At the vdW-DF-cx level, HfFeGa5 [P4/mmm] shows an energy of formation of -0.36 eV per atom.